Q: What does DFT-PBEsol give for ZnNi2Si2 (No. 139)?
A: The unit cell volume (Z = 2) is 131.9 Å³.

Task: estimate the r2SCAN+U result for Sr8Y3Cu8GaNb4O32 (No. 44).
Answer: unit cell volume 1378 Å³ and number of formula units Z 2

Q: What does r2SCAN+D4+SOC give for TeSbI (No. 11)?
A: The unit cell volume is 226.4 Å³ and the number of formula units Z is 2.

Task: estimate the DFT-r2SCAN result for SnGe (No. 156).
Answer: unit cell volume (8 atoms) 231.4 Å³

Q: What does rVV10 give for ScSnGeSbSe5 (No. 156)?
A: The unit cell volume (Z = 1) is 236.1 Å³.

Q: What does DFT-PBEsol give for NbIr2 (I4/mmm)?
A: The unit cell volume (6 atoms) is 93.02 Å³.

Task: estimate the DFT-PBEsol result for Ca3YPt4 (I4/mmm).
Answer: unit cell volume (Z = 2) 324.9 Å³ and volume per atom 20.31 Å³

Q: What does DFT-r2SCAN give for VCr3 (Cmcm)?
A: The unit cell volume is 205.9 Å³, the number of formula units Z is 4 and the volume per atom is 12.87 Å³.

Task: estimate the EAM (force field) result for AlCu (R-3m).
Answer: unit cell volume (hexagonal axes, 12 atoms) 160.5 Å³

Task: estimate the DFT (LDA) result for Pb2Zn2S3Te (No. 160).
Answer: unit cell volume (hexagonal axes) 621.1 Å³, number of formula units Z 3 and volume per atom 25.88 Å³

Task: estimate the SevenNet-0 (machine-learned potential) result for titanium dioxide(B).
Answer: unit cell volume (Z = 8) 293.3 Å³

Q: What does DFT-PBE give for LiCu3O3 (No. 123)?
A: The unit cell volume (7 atoms) is 70.84 Å³.